compound, symmetry, theory, result
orthorhombic CsKAs2P, "Fmmm, no. 69", r2SCAN+rVV10, formation energy relative to the convex hull 19 meV atom⁻¹; crystal binding energy relative to isolated atoms 2.83 eV/atom; D_calc 3.47 g/cm³
triclinic C15H12N4O2, "P-1, no. 2", r2SCAN+rVV10, formation energy relative to the convex hull 304 meV atom⁻¹; crystal binding energy relative to isolated atoms 5.14 eV/atom; D_calc 1.54 g/cm³
orthorhombic PtGeS, "Pca21, no. 29", r2SCAN, formation energy relative to the convex hull 0.0 meV atom⁻¹; crystal binding energy relative to isolated atoms 4.85 eV/atom; D_calc 9.70 g/cm³; DFT+SOC formation energy -0.665 eV/atom
monoclinic CaGaF5, "C2/c, no. 15", r2SCAN, formation energy relative to the convex hull 0.0 meV atom⁻¹; crystal binding energy relative to isolated atoms 4.81 eV/atom; D_calc 3.48 g/cm³